Computed values

- Ga2Sn2O5 in Ccc2: r2SCAN+rVV10 cell volume V 601.9 Å³, number of formula units Z 4
- ordered W0.25Mo0.75 in P4/nmm, #129: EAM (force field) cell volume V (8 atoms) 126.1 Å³
- SiSn in P3m1, #156: PET-OMat-S (machine-learned potential) cell volume V 223.4 Å³, number of formula units Z 4
- LuAgS2 in R-3m, #166: HSE06 cell volume V (hexagonal axes, Z = 3) 310.4 Å³
- Cu2InGaSe4 in I-42m: LDA cell volume V 353.9 Å³, number of formula units Z 2, volume per atom 22.12 Å³
- PdCu2Bi in Pmmn, #59: r2SCAN+rVV10 cell volume V (Z = 2) 130.6 Å³, volume per atom 16.32 Å³
- AgAl in R-3m, #166: r²SCAN cell volume V (hexagonal axes, 12 atoms) 198.5 Å³
- Fe7O8 in P-1: r2SCAN+U cell volume V (30 atoms) 316.8 Å³, volume per atom 10.56 Å³
- YPd2Al in P63/mmc: HSE03 cell volume V 150.3 Å³, number of atoms in the cell 8
- TiPtS2Se2 in C2/m: LDA cell volume V (12 atoms) 232.8 Å³, volume per atom 19.40 Å³
- RhAu4 in Immm, #71: SevenNet-l3i5 (machine-learned potential) cell volume V (Z = 2) 172.9 Å³
- MoPd3 in R-3m, #166: EAM (force field) cell volume V (hexagonal axes, Z = 3) 185.1 Å³
- (O2)Al2F8 in I41: r2SCAN+rVV10 cell volume V (Z = 4) 484.3 Å³
- LiPF6 in R-3, #148: r²SCAN cell volume V (hexagonal axes, Z = 3) 251.6 Å³, volume per atom 10.48 Å³
- PtGa in P213: PBEsol cell volume V (8 atoms) 117.9 Å³, volume per atom 14.74 Å³
- MoPt5Cu4 in P4/mmm: EAM (force field) cell volume V (Z = 1) 134.1 Å³